{"compound": "Y₄N₂Se₂S", "space_group": "C2/m, #12", "system": "hole-type charge carriers", "method": "r2SCAN + spin-orbit coupling", "S at carrier concentration 1e+18 cm⁻³ and T = 600 K [μV K⁻¹]": 625, "S at carrier concentration 1e+19 cm⁻³ and T = 600 K [μV K⁻¹]": 428, "S at carrier concentration 1e+20 cm⁻³ and T = 600 K [μV K⁻¹]": 237, "S at carrier concentration 1e+21 cm⁻³ and T = 600 K [μV K⁻¹]": 93}
{"compound": "Y2Hf2O5S2", "space_group": "I4/mmm", "system": "electrons", "method": "HSE06 + spin-orbit coupling", "S at carrier concentration 1e+18 cm⁻³ and T = 600 K [μV K⁻¹]": -534, "S at carrier concentration 1e+19 cm⁻³ and T = 600 K [μV K⁻¹]": -336, "S at carrier concentration 1e+20 cm⁻³ and T = 600 K [μV K⁻¹]": -142, "S at carrier concentration 1e+21 cm⁻³ and T = 600 K [μV K⁻¹]": -54}
{"compound": "Sc₂Sr₂O₅", "space_group": "P4/mmm, #123", "system": "mobile electrons", "method": "HSE06 + spin-orbit coupling", "S at carrier concentration 1e+18 cm⁻³ and T = 600 K [μV K⁻¹]": -550, "S at carrier concentration 1e+19 cm⁻³ and T = 600 K [μV K⁻¹]": -353, "S at carrier concentration 1e+20 cm⁻³ and T = 600 K [μV K⁻¹]": -168, "S at carrier concentration 1e+21 cm⁻³ and T = 600 K [μV K⁻¹]": -47}
{"compound": "BiMgSrF", "space_group": "P4/nmm, #129", "system": "mobile electrons", "method": "HSE06 + spin-orbit coupling", "S at carrier concentration 1e+18 cm⁻³ and T = 600 K [μV K⁻¹]": -458, "S at carrier concentration 1e+19 cm⁻³ and T = 600 K [μV K⁻¹]": -267, "S at carrier concentration 1e+20 cm⁻³ and T = 600 K [μV K⁻¹]": -133, "S at carrier concentration 1e+21 cm⁻³ and T = 600 K [μV K⁻¹]": -64}
{"compound": "Cu₂SrGeS₄", "space_group": "P3₂21, #154", "system": "hole-type charge carriers", "method": "r2SCAN + spin-orbit coupling", "S at carrier concentration 1e+18 cm⁻³ and T = 600 K [μV K⁻¹]": 621, "S at carrier concentration 1e+19 cm⁻³ and T = 600 K [μV K⁻¹]": 424, "S at carrier concentration 1e+20 cm⁻³ and T = 600 K [μV K⁻¹]": 234, "S at carrier concentration 1e+21 cm⁻³ and T = 600 K [μV K⁻¹]": 95}
{"compound": "silver aluminium diselenide", "space_group": "P4₂/m, #84", "system": "hole-type charge carriers", "method": "r2SCAN + spin-orbit coupling", "S at carrier concentration 1e+18 cm⁻³ and T = 600 K [μV K⁻¹]": 616, "S at carrier concentration 1e+19 cm⁻³ and T = 600 K [μV K⁻¹]": 418, "S at carrier concentration 1e+20 cm⁻³ and T = 600 K [μV K⁻¹]": 228, "S at carrier concentration 1e+21 cm⁻³ and T = 600 K [μV K⁻¹]": 84}
{"compound": "Na4SnS4", "space_group": "P-421c", "system": "electrons", "method": "HSE06 + spin-orbit coupling", "S at carrier concentration 1e+18 cm⁻³ and T = 600 K [μV K⁻¹]": -442, "S at carrier concentration 1e+19 cm⁻³ and T = 600 K [μV K⁻¹]": -250, "S at carrier concentration 1e+20 cm⁻³ and T = 600 K [μV K⁻¹]": -92}
{"compound": "magnesium hexafluoroantimonate", "space_group": "P-1, #2", "system": "hole-type charge carriers", "method": "r2SCAN + spin-orbit coupling", "remark": "The holes are so heavy that they may hop rather than move in bands, which the calculation assumes", "S at carrier concentration 1e+18 cm⁻³ and T = 600 K [μV K⁻¹]": 890, "S at carrier concentration 1e+19 cm⁻³ and T = 600 K [μV K⁻¹]": 692, "S at carrier concentration 1e+20 cm⁻³ and T = 600 K [μV K⁻¹]": 493, "S at carrier concentration 1e+21 cm⁻³ and T = 600 K [μV K⁻¹]": 296}
{"compound": "Bi3InO6", "space_group": "R-3", "system": "holes", "method": "HSE06 + spin-orbit coupling", "S at carrier concentration 1e+18 cm⁻³ and T = 600 K [μV K⁻¹]": 772, "S at carrier concentration 1e+19 cm⁻³ and T = 600 K [μV K⁻¹]": 574, "S at carrier concentration 1e+20 cm⁻³ and T = 600 K [μV K⁻¹]": 375, "S at carrier concentration 1e+21 cm⁻³ and T = 600 K [μV K⁻¹]": 175}
{"compound": "Mo₃Ag₂Te₃O₁₆", "space_group": "C2, #5", "system": "hole-type charge carriers", "method": "HSE06 + spin-orbit coupling", "remark": "The holes are so heavy that they may hop rather than move in bands, which the calculation assumes", "S at carrier concentration 1e+18 cm⁻³ and T = 600 K [μV K⁻¹]": 758, "S at carrier concentration 1e+19 cm⁻³ and T = 600 K [μV K⁻¹]": 559, "S at carrier concentration 1e+20 cm⁻³ and T = 600 K [μV K⁻¹]": 361, "S at carrier concentration 1e+21 cm⁻³ and T = 600 K [μV K⁻¹]": 166}
{"compound": "defect chalcopyrite magnesium gallium selenide", "system": "mobile electrons", "method": "HSE06 + spin-orbit coupling", "S at carrier concentration 1e+18 cm⁻³ and T = 600 K [μV K⁻¹]": -382, "S at carrier concentration 1e+19 cm⁻³ and T = 600 K [μV K⁻¹]": -195, "S at carrier concentration 1e+20 cm⁻³ and T = 600 K [μV K⁻¹]": -65}
{"compound": "ScCuTe₂", "space_group": "C2/m, #12", "system": "hole-type charge carriers", "method": "HSE06 + spin-orbit coupling", "S at carrier concentration 1e+18 cm⁻³ and T = 600 K [μV K⁻¹]": 375, "S at carrier concentration 1e+19 cm⁻³ and T = 600 K [μV K⁻¹]": 280, "S at carrier concentration 1e+20 cm⁻³ and T = 600 K [μV K⁻¹]": 130}
{"compound": "Au2O3", "space_group": "Fdd2", "system": "electrons", "method": "r2SCAN + spin-orbit coupling", "remark": "The undoped crystal's own electrons and holes change the coefficient by 10 μV/K or more up to 10¹⁸ per cm³ at 900 K, and the second set's often at heavier doping and lower temperature too. Those values hang on the gap, and on giving electrons and holes the same relaxation time. r2SCAN usually makes a gap too narrow. HSE06 gives these bands a gap of 2.47 eV", "S at carrier concentration 1e+18 cm⁻³ and T = 600 K [μV K⁻¹]": -680, "S at carrier concentration 1e+19 cm⁻³ and T = 600 K [μV K⁻¹]": -483, "S at carrier concentration 1e+20 cm⁻³ and T = 600 K [μV K⁻¹]": -290, "S at carrier concentration 1e+21 cm⁻³ and T = 600 K [μV K⁻¹]": -124}
{"compound": "LiSi₂B", "space_group": "P4₂/nmc, #137", "system": "hole-type charge carriers", "method": "HSE06 + spin-orbit coupling", "S at carrier concentration 1e+18 cm⁻³ and T = 600 K [μV K⁻¹]": 435, "S at carrier concentration 1e+19 cm⁻³ and T = 600 K [μV K⁻¹]": 245, "S at carrier concentration 1e+20 cm⁻³ and T = 600 K [μV K⁻¹]": 126, "S at carrier concentration 1e+21 cm⁻³ and T = 600 K [μV K⁻¹]": 114}
{"compound": "GeSeS", "space_group": "Pmm2, #25", "system": "hole-type charge carriers", "method": "HSE06 + spin-orbit coupling", "S at carrier concentration 1e+18 cm⁻³ and T = 600 K [μV K⁻¹]": 653, "S at carrier concentration 1e+19 cm⁻³ and T = 600 K [μV K⁻¹]": 455, "S at carrier concentration 1e+20 cm⁻³ and T = 600 K [μV K⁻¹]": 257, "S at carrier concentration 1e+21 cm⁻³ and T = 600 K [μV K⁻¹]": 78}
{"compound": "rubidium metaborate", "space_group": "R-3c, #167", "system": "mobile electrons", "method": "r2SCAN + spin-orbit coupling", "S at carrier concentration 1e+18 cm⁻³ and T = 600 K [μV K⁻¹]": -506, "S at carrier concentration 1e+19 cm⁻³ and T = 600 K [μV K⁻¹]": -310, "S at carrier concentration 1e+20 cm⁻³ and T = 600 K [μV K⁻¹]": -133}
{"compound": "CoSi₃P₃", "space_group": "P2₁, #4", "system": "mobile electrons", "method": "r2SCAN + spin-orbit coupling", "S at carrier concentration 1e+18 cm⁻³ and T = 600 K [μV K⁻¹]": -728, "S at carrier concentration 1e+19 cm⁻³ and T = 600 K [μV K⁻¹]": -529, "S at carrier concentration 1e+20 cm⁻³ and T = 600 K [μV K⁻¹]": -332, "S at carrier concentration 1e+21 cm⁻³ and T = 600 K [μV K⁻¹]": -142}
{"compound": "SnCdCu₂Te₃Se", "space_group": "Cm, #8", "system": "hole-type charge carriers", "method": "HSE06 + spin-orbit coupling", "S at carrier concentration 1e+18 cm⁻³ and T = 600 K [μV K⁻¹]": 478, "S at carrier concentration 1e+19 cm⁻³ and T = 600 K [μV K⁻¹]": 336, "S at carrier concentration 1e+20 cm⁻³ and T = 600 K [μV K⁻¹]": 171, "S at carrier concentration 1e+21 cm⁻³ and T = 600 K [μV K⁻¹]": 65}
{"compound": "Pt₂AgS₄", "space_group": "P2/m, #10", "system": "hole-type charge carriers", "method": "r2SCAN + spin-orbit coupling", "remark": "The undoped crystal's own electrons and holes change the coefficient by 10 μV/K or more up to 10¹⁸ per cm³ at 600 K and up to 10¹⁹ at 900 K, and the second set's often at heavier doping and lower temperature too. Those values, of which some even have their sign reversed, hang on the gap, and on giving electrons and holes the same relaxation time. r2SCAN usually makes a gap too narrow. HSE06 gives these bands a gap of 1.12 eV", "S at carrier concentration 1e+18 cm⁻³ and T = 600 K [μV K⁻¹]": 218, "S at carrier concentration 1e+19 cm⁻³ and T = 600 K [μV K⁻¹]": 375, "S at carrier concentration 1e+20 cm⁻³ and T = 600 K [μV K⁻¹]": 194, "S at carrier concentration 1e+21 cm⁻³ and T = 600 K [μV K⁻¹]": 64}
{"compound": "Sr5Te4Se", "space_group": "I4/mmm", "system": "holes", "method": "HSE06 + spin-orbit coupling", "S at carrier concentration 1e+18 cm⁻³ and T = 600 K [μV K⁻¹]": 532, "S at carrier concentration 1e+19 cm⁻³ and T = 600 K [μV K⁻¹]": 337, "S at carrier concentration 1e+20 cm⁻³ and T = 600 K [μV K⁻¹]": 158, "S at carrier concentration 1e+21 cm⁻³ and T = 600 K [μV K⁻¹]": 51}
{"compound": "Pb₃Mg₃TeO₁₄P₂", "space_group": "P321, #150", "system": "mobile electrons", "method": "HSE06 + spin-orbit coupling", "S at carrier concentration 1e+18 cm⁻³ and T = 600 K [μV K⁻¹]": -515, "S at carrier concentration 1e+19 cm⁻³ and T = 600 K [μV K⁻¹]": -319, "S at carrier concentration 1e+20 cm⁻³ and T = 600 K [μV K⁻¹]": -140, "S at carrier concentration 1e+21 cm⁻³ and T = 600 K [μV K⁻¹]": -28}
{"compound": "PdLaSbO₆", "space_group": "P312, #149", "system": "mobile electrons", "method": "r2SCAN + spin-orbit coupling", "S at carrier concentration 1e+18 cm⁻³ and T = 600 K [μV K⁻¹]": -769, "S at carrier concentration 1e+19 cm⁻³ and T = 600 K [μV K⁻¹]": -571, "S at carrier concentration 1e+20 cm⁻³ and T = 600 K [μV K⁻¹]": -374, "S at carrier concentration 1e+21 cm⁻³ and T = 600 K [μV K⁻¹]": -186}
{"compound": "LiTcO₄·3H₂O", "space_group": "P6₃mc, #186", "system": "mobile electrons", "method": "HSE06 + spin-orbit coupling", "remark": "The electrons are so heavy that they may hop rather than move in bands, which the calculation assumes", "S at carrier concentration 1e+18 cm⁻³ and T = 600 K [μV K⁻¹]": -905, "S at carrier concentration 1e+19 cm⁻³ and T = 600 K [μV K⁻¹]": -706, "S at carrier concentration 1e+20 cm⁻³ and T = 600 K [μV K⁻¹]": -508, "S at carrier concentration 1e+21 cm⁻³ and T = 600 K [μV K⁻¹]": -308}
{"compound": "CuLa₃GeS₇", "space_group": "P6₃, #173", "system": "hole-type charge carriers", "method": "r2SCAN + spin-orbit coupling", "S at carrier concentration 1e+18 cm⁻³ and T = 600 K [μV K⁻¹]": 709, "S at carrier concentration 1e+19 cm⁻³ and T = 600 K [μV K⁻¹]": 511, "S at carrier concentration 1e+20 cm⁻³ and T = 600 K [μV K⁻¹]": 314, "S at carrier concentration 1e+21 cm⁻³ and T = 600 K [μV K⁻¹]": 124}
{"compound": "SnCd₂SiAs₄", "space_group": "I-4, #82", "system": "mobile electrons", "method": "HSE06 + spin-orbit coupling", "S at carrier concentration 1e+18 cm⁻³ and T = 600 K [μV K⁻¹]": -242, "S at carrier concentration 1e+19 cm⁻³ and T = 600 K [μV K⁻¹]": -93}
{"compound": "Hg₃MgSe₄", "space_group": "P-43m, #215", "system": "hole-type charge carriers", "method": "HSE06 + spin-orbit coupling", "S at carrier concentration 1e+18 cm⁻³ and T = 600 K [μV K⁻¹]": 604, "S at carrier concentration 1e+19 cm⁻³ and T = 600 K [μV K⁻¹]": 414, "S at carrier concentration 1e+20 cm⁻³ and T = 600 K [μV K⁻¹]": 226, "S at carrier concentration 1e+21 cm⁻³ and T = 600 K [μV K⁻¹]": 94}
{"compound": "disodium metasilicate", "space_group": "Cmc2₁, #36", "system": "hole-type charge carriers", "method": "r2SCAN + spin-orbit coupling", "S at carrier concentration 1e+18 cm⁻³ and T = 600 K [μV K⁻¹]": 839, "S at carrier concentration 1e+19 cm⁻³ and T = 600 K [μV K⁻¹]": 641, "S at carrier concentration 1e+20 cm⁻³ and T = 600 K [μV K⁻¹]": 442, "S at carrier concentration 1e+21 cm⁻³ and T = 600 K [μV K⁻¹]": 245}
{"compound": "BaGa2O3S", "space_group": "Imm2", "system": "holes", "method": "r2SCAN + spin-orbit coupling", "remark": "The holes are so heavy that they may hop rather than move in bands, which the calculation assumes", "S at carrier concentration 1e+18 cm⁻³ and T = 600 K [μV K⁻¹]": 774, "S at carrier concentration 1e+19 cm⁻³ and T = 600 K [μV K⁻¹]": 576, "S at carrier concentration 1e+20 cm⁻³ and T = 600 K [μV K⁻¹]": 377, "S at carrier concentration 1e+21 cm⁻³ and T = 600 K [μV K⁻¹]": 174}
{"compound": "AgMgAlF6", "space_group": "P-31c", "system": "electrons", "method": "HSE06 + spin-orbit coupling", "S at carrier concentration 1e+18 cm⁻³ and T = 600 K [μV K⁻¹]": -514, "S at carrier concentration 1e+19 cm⁻³ and T = 600 K [μV K⁻¹]": -318, "S at carrier concentration 1e+20 cm⁻³ and T = 600 K [μV K⁻¹]": -142}
{"compound": "Sn₄GeTe₄Se", "space_group": "R3m, #160", "system": "hole-type charge carriers", "method": "r2SCAN + spin-orbit coupling", "remark": "The undoped crystal's own electrons and holes change the coefficient by 10 μV/K or more up to 10¹⁸ per cm³ at 300 K, up to 10¹⁹ at 600 K and up to 10²⁰ at 900 K, and the second set's often at heavier doping and lower temperature too. Those values, of which some even have their sign reversed, hang on the gap, and on giving electrons and holes the same relaxation time. r2SCAN usually makes a gap too narrow. HSE06 gives these bands a gap of 0.17 eV", "S at carrier concentration 1e+18 cm⁻³ and T = 600 K [μV K⁻¹]": -29, "S at carrier concentration 1e+19 cm⁻³ and T = 600 K [μV K⁻¹]": 103, "S at carrier concentration 1e+20 cm⁻³ and T = 600 K [μV K⁻¹]": 146}
{"compound": "kesterite ZnAg₂GeS₄", "space_group": "I-4, #82", "system": "mobile electrons", "method": "r2SCAN + spin-orbit coupling", "S at carrier concentration 1e+18 cm⁻³ and T = 600 K [μV K⁻¹]": -374, "S at carrier concentration 1e+19 cm⁻³ and T = 600 K [μV K⁻¹]": -188, "S at carrier concentration 1e+20 cm⁻³ and T = 600 K [μV K⁻¹]": -62}
{"compound": "IrAuSe₂", "space_group": "R-3m, #166", "system": "hole-type charge carriers", "method": "HSE06 + spin-orbit coupling", "S at carrier concentration 1e+18 cm⁻³ and T = 600 K [μV K⁻¹]": 676, "S at carrier concentration 1e+19 cm⁻³ and T = 600 K [μV K⁻¹]": 477, "S at carrier concentration 1e+20 cm⁻³ and T = 600 K [μV K⁻¹]": 279, "S at carrier concentration 1e+21 cm⁻³ and T = 600 K [μV K⁻¹]": 93}